First-principles data

Ti2HfCN2 (P-3m1), (10-10) surface, 5.4 Å film by r2SCAN -> workfunction 4.08 eV
ThGe (Fm-3m), (100) surface by r2SCAN+rVV10 -> workfunction 3.97 eV